First-principles data

## Sc7Ge2Te2 (Imm2)
PET-OMat-S (machine-learned potential) results
cell volume (22 atoms): 497.3 Å³

## TiWN (I41md, No. 109)
r2SCAN results
unit cell volume: 142.7 Å³
number of formula units Z: 4
volume per atom: 11.89 Å³